r²SCAN predicts that Ag3SnCl2F6 (C2/m) has a CV at 50 K of 103 J/(mol K), a CV at 100 K of 178 J/(mol K), a CV at 200 K of 244 J/(mol K), a CV at 298 K of 269 J/(mol K), a CV at 600 K of 290 J/(mol K) and a CV at 1000 K of 296 J/(mol K).

r²SCAN gives MgO2 (Pa-3) a CV at 50 K of 2.1 J/(mol K), a CV at 100 K of 13.5 J/(mol K), a CV at 200 K of 39.3 J/(mol K), a CV at 298 K of 53.1 J/(mol K), a CV at 600 K of 67.8 J/(mol K) and a CV at 1000 K of 72.0 J/(mol K).

r2SCAN+U predicts that Sr2FeRhO6 (R-3) has a CV at 50 K of 36 J/(mol K), a CV at 100 K of 96 J/(mol K), a CV at 200 K of 170 J/(mol K), a CV at 298 K of 204 J/(mol K), a CV at 600 K of 236 J/(mol K) and a CV at 1000 K of 244 J/(mol K).

r2SCAN+U gives Cl8Mn3Na2 (R-3m, No. 166) a CV at 50 K of 100 J/(mol K), a CV at 100 K of 216 J/(mol K), a CV at 200 K of 290 J/(mol K), a CV at 298 K of 308 J/(mol K), a CV at 600 K of 320 J/(mol K) and a CV at 1000 K of 322 J/(mol K).

r2SCAN+U gives Na3Co(CO3)2Cl (Fd-3) a CV at 50 K of 44 J/(mol K), a CV at 100 K of 124 J/(mol K), a CV at 200 K of 195 J/(mol K), a CV at 298 K of 229 J/(mol K), a CV at 600 K of 281 J/(mol K) and a CV at 1000 K of 306 J/(mol K).

r²SCAN predicts that W2N (P63/mmc) has a CV at 50 K of 12.6 J/(mol K), a CV at 100 K of 33.0 J/(mol K), a CV at 200 K of 52.8 J/(mol K), a CV at 298 K of 62.1 J/(mol K), a CV at 600 K of 71.1 J/(mol K) and a CV at 1000 K of 73.5 J/(mol K).

r²SCAN predicts that CrO8Sc2Te (Cmmm, No. 65) has a CV at 50 K of 18 J/(mol K), a CV at 100 K of 72 J/(mol K), a CV at 200 K of 167 J/(mol K), a CV at 298 K of 220 J/(mol K), a CV at 600 K of 275 J/(mol K) and a CV at 1000 K of 290 J/(mol K).

r2SCAN+U gives perovskite HoO3V a CV at 50 K of 14.0 J/(mol K), a CV at 100 K of 37.0 J/(mol K), a CV at 200 K of 76.0 J/(mol K), a CV at 298 K of 96.5 J/(mol K), a CV at 600 K of 116.5 J/(mol K) and a CV at 1000 K of 121.5 J/(mol K).

r2SCAN+rVV10 predicts that O4WZn (C2/c, No. 15) has a CV at 50 K of 21.6 J/(mol K), a CV at 100 K of 49.8 J/(mol K), a CV at 200 K of 88.2 J/(mol K), a CV at 298 K of 110.4 J/(mol K), a CV at 600 K of 136.2 J/(mol K) and a CV at 1000 K of 144.6 J/(mol K). Measurements on O4WZn (P2/c) find a heat capacity of 29.03 cal/(mol K) (298 K).

r2SCAN+rVV10 predicts that BFO4Pb3 (Pbcm, No. 57) has a CV at 50 K of 67.5 J/(mol K), a CV at 100 K of 111.6 J/(mol K), a CV at 200 K of 153.9 J/(mol K), a CV at 298 K of 176.4 J/(mol K), a CV at 600 K of 205.2 J/(mol K) and a CV at 1000 K of 216.9 J/(mol K).

r²SCAN gives NdScO3 (Pnma) a CV at 50 K of 15.0 J/(mol K), a CV at 100 K of 40.5 J/(mol K), a CV at 200 K of 80.5 J/(mol K), a CV at 298 K of 99.5 J/(mol K), a CV at 600 K of 117.5 J/(mol K) and a CV at 1000 K of 122.0 J/(mol K).

r²SCAN predicts that LiPF6 (R-3) has a CV at 50 K of 28.0 J/(mol K), a CV at 100 K of 56.8 J/(mol K), a CV at 200 K of 108.0 J/(mol K), a CV at 298 K of 141.6 J/(mol K), a CV at 600 K of 180.0 J/(mol K) and a CV at 1000 K of 192.0 J/(mol K).